As1 Cs1 Zn1 (No. 129) by r2SCAN+rVV10 -> cell volume 165.1 Å³, number of atoms in the cell 6, volume per atom 27.51 Å³
chalcopyrite copper gallium diselenide by r2SCAN+rVV10 -> unit cell volume (Z = 4) 344.3 Å³
Nb1 Pd1 Si1 (No. 74) by GGA-PBEsol -> unit cell volume 175.0 Å³, number of formula units Z 4, volume per atom 14.58 Å³
O3 Si1 Zr1 (No. 148) by r2SCAN+U+rVV10 -> unit cell volume (hexagonal axes) 363.3 Å³, number of atoms in the cell 30
Ca1 Sr1 (No. 221) by GGA-PBEsol -> volume of the unit cell 90.91 Å³, number of formula units Z 1
Cu2 In2 S3 Te1 (No. 5) by r²SCAN -> volume of the conventional unit cell (16 atoms) 371.5 Å³
zinc-blende aluminum antimonide by GGA-PBEsol -> volume of the conventional unit cell (Z = 4) 233.2 Å³
Cr2 Ni1 Sn3 (No. 65) by GGA-PBEsol -> unit cell volume (Z = 2) 221.8 Å³
Co1 Ge1 Mn1 (No. 46) by r²SCAN -> volume of the conventional unit cell 466.2 Å³, number of formula units Z 12
Ge1 Rb2 Te4 Zn1 (No. 5) by r²SCAN -> unit-cell volume (Z = 2) 621.0 Å³, volume per atom 38.81 Å³
Ga2 Sn1 Te1 (No. 122) by GGA-PBEsol -> volume of the unit cell (16 atoms) 473.4 Å³, volume per atom 29.59 Å³
Sc3Se2S (Immm) by MACE-MPA-0 (machine-learned potential) -> unit cell volume 235.4 Å³, number of formula units Z 2
Mg4 Rb1 Sb3 (No. 123) by HSE -> volume of the conventional unit cell (8 atoms) 251.3 Å³, volume per atom 31.41 Å³
As2 Ga1 In1 (No. 156) by PBEsol+D3(BJ) -> cell volume V 100.7 Å³, number of atoms in the cell 4
Ge1 Hf1 Mo1 (No. 62) by HISS -> conventional cell volume 202.1 Å³, number of formula units Z 4
Ag1 W6 (No. 148) by PET-OMat-S (machine-learned potential) -> conventional cell volume (hexagonal axes) 342.1 Å³, number of atoms in the cell 21, volume per atom 16.29 Å³
Cu1 Ga3 Nd1 (No. 107) by r²SCAN -> unit cell volume 184.4 Å³, number of atoms in the cell 10, volume per atom 18.44 Å³
Co1 Hf1 Ni2 Si4 (No. 6) by GGA-PBEsol -> cell volume V (Z = 1) 102.8 Å³
As4 Cs1 Mg3 Rb1 Si1 (No. 3) by PET-OMat-S (machine-learned potential) -> cell volume (10 atoms) 286.8 Å³
CaGe3Se4 (Pm) by r2SCAN+rVV10 -> unit cell volume (Z = 1) 193.0 Å³
As2 In3 N1 (No. 156) by r²SCAN -> conventional cell volume 286.7 Å³, number of formula units Z 2
Ba2 Cu1 O3 (No. 71) by GGA-PBEsol -> unit cell volume 198.6 Å³, number of atoms in the cell 12, volume per atom 16.55 Å³
Al1 As1 Ca2 Ge1 (No. 11) by GGA-PBEsol -> volume of the conventional unit cell (10 atoms) 240.2 Å³
Be4 Cd1 Hg1 S6 (No. 156) by HSE -> volume of the conventional unit cell 211.8 Å³, number of formula units Z 1